At the r2SCAN meta-GGA level, LiAsO3 (No. 15) shows a Bader volume averaged over Li sites of 3.2 Å³, a Bader volume averaged over As sites of 7.8 Å³ and a Bader volume averaged over O sites of 15.7 Å³.
According to r2SCAN meta-GGA, Mg3Au5 (No. 123) has a C_abs/V of a small sphere in water (400–700 nm) of 22 μm²/μm³ and a C_abs/V of a small sphere in water (700–1350 nm) of 2.2 μm²/μm³.
According to r2SCAN+rVV10, CuSeO3 (No. 11) has a bulk elastic modulus of 28 GPa.
According to r2SCAN+rVV10, the cubic Y2O3(110)/tetragonal CdZnTe2(100) [zincblende (110)] interface, fit 2 has a separation work of 0.522 J/m^2, a minimum atom–atom distance between film and substrate of 2.20 Å and an interface dipole potential step ΔV of -1.37 eV.
According to r2SCAN meta-GGA, La2MnIr4Ga3 (No. 115) has an Ir–Ga nearest-neighbor distance of 2.49 Å, a Mn–Ir nearest-neighbor distance of 2.54 Å and a La–Ga nearest-neighbor distance of 3.26 Å.
At the r2SCAN meta-GGA level, Hf5TiC5 (No. 12) shows a mean Bader charge on hafnium atoms of 1.75 e, a mean Bader charge on titanium atoms of 1.79 e and a mean Bader charge on carbon atoms of -2.10 e.
At the r2SCAN+rVV10 level, C6H9ClCuN2O4 (No. 2) shows a hole effective mass along [100] of 1.4 m₀.
According to r2SCAN meta-GGA, RbAgBe2F6 (No. 15) has an E_above_hull of 13 meV/atom, a cohesive energy (E_coh) of 4.61 eV atom⁻¹ and a mass per unit volume of 3.99 g cm⁻³.
At the r2SCAN+U level, Magnéli phase Ti7O13 shows a magnetic moment of 0.1 μB/atom.
At the r2SCAN meta-GGA level, Sc2RhGe2 (No. 12) shows a real part of the dielectric function at 633 nm of 4.6 and an absorptive part ε_2 of the complex permittivity for 633 nm light of 17.
According to r2SCAN meta-GGA, Cs2Sr(TeO3)2 (No. 166) has an atomic volume of 22 A^3/atom.
At the r2SCAN with HSE06 band edges level, C_As in ordered Ga0.25Al0.75As (No. 215) (in the growth limit that most favours this defect) shows an E_form at the VBM (q = 0) of 2.10 eV and an E_form at the VBM (q = -1) of 2.18 eV.
At the r2SCAN meta-GGA level, Hf4AlGeN2 (P-6m2) shows a 5d orbital population per Hf atom (occupied states) of 2.8, a barycentre of the filled part of the Hf 5d band referenced to the Fermi energy of -3.31 eV, a 3p orbital population per Al atom (occupied states) of 2.2, a barycentre of the filled part of the Al 3p band referenced to the Fermi energy of -2.83 eV, a 4s orbital population per Ge atom (occupied states) of 1.4 and a barycentre of the filled part of the Ge 4s band referenced to the Fermi energy of -9.28 eV.
According to r2SCAN + SOC, negative charge carriers (e⁻) in Ba3P4O13 (No. 2) has a thermoelectric power (TEP) at 300 K with doping of 1e+18 per cubic centimetre of -407 μV K⁻¹, a thermoelectric power (TEP) at 300 K with doping of 1e+19 per cubic centimetre of -216 μV K⁻¹ and a thermoelectric power (TEP) at 300 K with doping of 1e+20 per cubic centimetre of -71 μV K⁻¹.
According to rVV10, TaMo2S2Se4 (No. 156) has a frequency of the lowest Γ-point optical mode (negative values denote imaginary frequencies) of 19.48 cm-1.
According to r2SCAN meta-GGA, a (010)-oriented SrCaSiO4 surface (No. 11) (outermost layer O, subsurface SrCaSiO2) has a change in distance of the outermost O atoms from the slab midplane on relaxation of -0.25 Å.